DFT results

Co3Ir2Pt2 (C2/m), Ir-193 Moessbauer spectrometry / r2SCAN / Ir Mössbauer isomer shift with respect to iridium metal: 0.29 mm/s
IrLuSi (Pnma), Ir-193 Moessbauer spectrometry / r2SCAN / Ir Mössbauer isomer shift with respect to iridium metal: 0.40 mm/s
AgF6IrNi (P-31c), Ir-193 Moessbauer spectrometry / r2SCAN / Ir Mössbauer isomer shift with respect to iridium metal: -3.09 mm/s
InIrZr2 (P4/mmm), Ir-193 Moessbauer spectrometry / r2SCAN / Ir Mössbauer isomer shift with respect to iridium metal: 1.26 mm/s
F11Ir2Rb (Ibam), Ir-193 Moessbauer spectrometry / r2SCAN / Ir Mössbauer isomer shift with respect to iridium metal: -0.53 mm/s
TiNiIr (P63/mmc), 193Ir Mössbauer spectrum / r2SCAN / Ir Mössbauer isomer shift with respect to iridium metal: 1.23 mm/s
FeIrSr2 (R3m), Ir-193 Moessbauer spectrometry / r2SCAN+rVV10 / Ir Mössbauer isomer shift with respect to iridium metal: 2.36 mm/s
CaGe7Ir3 (R-3c), Ir-193 Moessbauer spectrometry / r2SCAN / Ir Mössbauer isomer shift with respect to iridium metal: -0.24 mm/s
CuGa2Ir3Mg3 (P-62m), Ir-193 Moessbauer spectrometry / r2SCAN / Ir Mössbauer isomer shift with respect to iridium metal: -0.39 mm/s
NiIrCuGa (Pmmm), 193Ir Mössbauer spectrum / r2SCAN / Ir Mössbauer isomer shift with respect to iridium metal: -0.37 mm/s
IrPd2Sc3 (Cmmm), Ir-193 Moessbauer spectrometry / r2SCAN / Ir Mössbauer isomer shift with respect to iridium metal: 1.89 mm/s
AuBe3Ir2 (P4/mmm), Ir-193 Moessbauer spectrometry / r2SCAN / Ir Mössbauer isomer shift with respect to iridium metal: -0.14 mm/s
Ir2Rh6Zn (C2/m), Ir-193 Moessbauer spectrometry / r2SCAN / Ir Mössbauer isomer shift with respect to iridium metal: 0.52 mm/s
CuIrY2 (P21/m), Ir-193 Moessbauer spectrometry / r2SCAN / Ir Mössbauer isomer shift with respect to iridium metal: 2.28 mm/s
Ni2IrPd (Pmmm), 193Ir Mössbauer spectrum / r2SCAN / Ir Mössbauer isomer shift with respect to iridium metal: 0.69 mm/s
AgIn2Ir2Mg5 (P4/mbm), Ir-193 Moessbauer spectrometry / r2SCAN / Ir Mössbauer isomer shift with respect to iridium metal: 0.02 mm/s